Calculated properties

Formula, Space group, Case, Method, Result
(101) Fe2Pt3Ni surface, No. 123, 10.4 Å thick film, HSE, workfunction 4.47 eV
V2RuPt8, C2/m, -, r²SCAN, 3d-projected electron count per V site in the occupied bands 3.8; centre of gravity of the occupied V 3d states with respect to the Fermi energy -2.37 eV; 4d-projected electron count per Ru site in the occupied bands 7.2; centre of gravity of the occupied Ru 4d states with respect to the Fermi energy -2.77 eV; 5d-projected electron count per Pt site in the occupied bands 8.9; centre of gravity of the occupied Pt 5d states with respect to the Fermi energy -3.84 eV